First-principles data

WC-type NbN by r²SCAN → transmittance of daylight through a film 10 nm thick 28 %, plasmonic quality −ε1/ε2 at 633 nm 0.00, reflectance at 633 nm 43 %, contrast of the reflectance between polarisations at 633 nm 8 points